Calculations on La4B6O15 in C2/c with r2SCAN yield a mean electron mass of 5.30 m_e.
With r2SCAN, we obtain for BaAg2SiTeS2Se in Cm a mean electron mass of 0.21 m_e.
Calculations on MgHgCd2Te4 in R3m (in the MgHgZn2Te4 lattice) with PBEsol yield a mean electron mass of 0.06 m_e.
With PBEsol, we obtain for PbHgZn2Te4 in P3m1 a mean electron mass of 0.42 m_e.
Calculations on Ca2ZnBi2 in P21/c with r2SCAN+rVV10 yield a mean electron mass of 0.64 m_e.
Calculations on Li2PbTa2O7 in I4/mmm with r2SCAN yield a mean electron mass of 0.49 m_e.
With rev-vdW-DF2, we obtain for Rb2TaSCl5 in I4mm (remark: doubtful) a mean electron mass of 1.49 m_e.
Calculations on C8H8Br4 in P21/c with HSE06+D3 (remark: doubtful) yield a mean electron mass of 2.16 m_e.
Calculations on Cs2TlRuCl6 in Fm-3m with r2SCAN+rVV10 yield a mean electron mass of 9.30 m_e.
Calculations on SrPbMgH6 in P3m1 with PBEsol yield a mean electron mass of 0.27 m_e.
With rev-vdW-DF2, we obtain for CsLiHgTe2 in Cmme (remark: doubtful) a mean electron mass of 0.32 m_e.
Calculations on MgZn5Se4Te2 in P3m1 with HSE06 yield a mean electron mass of 0.15 m_e.
With r2SCAN+rVV10, we obtain for C12H16FeN2O8 in C2/m a mean electron mass of 2.90 m_e.
Calculations on cubic barium metastannate in Pm-3m with r2SCAN, without spin-orbit coupling, over all directions yield a mean electron mass of 0.20 m_e. As measured, BaSnO3 (cubic perovskite, Pm-3m) has an electron mass of 0.36 m_e (film, 7.6e+20 carriers per cm³, heavily n-type doped, nonparabolic band).
Calculations on laurite (ruthenium(IV) sulfide) with r2SCAN yield a mean electron mass of 0.38 m_e.
Calculations on Na2Li2BaP2 in R-3m with LDA yield a mean electron mass of 0.36 m_e.
Calculations on BaSnTe2 in P4/mmm with r2SCAN+rVV10 yield a mean electron mass of 0.18 m_e.
Calculations on Na2FeH2F8 in C2/m with r2SCAN+U yield a mean electron mass of 8.60 m_e.
With r2SCAN+D3(BJ), we obtain for In7GaSe4S4 in P3m1 a mean electron mass of 0.18 m_e.
Calculations on PbGe7SeTe7 in Cm with PBEsol (remark: doubtful: the gap is so narrow that the bands may be inverted) yield a mean electron mass of 0.36 m_e.
With rev-vdW-DF2, we obtain for Ge2Bi2Se5 in P-3m1 a mean electron mass of 0.14 m_e.
Calculations on AgCuMgSiSe4 in I-4 with optPBE-vdW yield a mean electron mass of 0.11 m_e.
With HSEsol, we obtain for rock-salt ZnO in Fm-3m (-1.5% uniaxial strain along [111], other dimensions held) a mean electron mass of 0.23 m_e. In the lab, unstrained ZnO (P63mc) shows an electron mass of 0.24 m_e (298 K).
With r2SCAN, we obtain for Ca4Zr3O10 in I4/mmm a mean electron mass of 0.55 m_e.